- CdCu2SiSe4 in I-42m, #121: r2SCAN+SOC (remark: The undoped crystal's own electrons and holes change the coefficient by 10 μV/K or more up to 10¹⁹ per cm³ at 900 K, and the second set's often at heavier doping and lower temperature too. Those values hang on the gap, and on giving electrons and holes the same relaxation time. r2SCAN usually makes a gap too narrow. HSE06 gives these bands a gap of 1.45 eV) Seebeck coefficient along a at zero doping and T = 600 K -428 μV/K, Seebeck coefficient along a at zero doping and T = 900 K -275 μV/K, intrinsic Seebeck coefficient along the c axis at 600 K -443 μV/K, intrinsic Seebeck coefficient along the c axis at 900 K -291 μV/K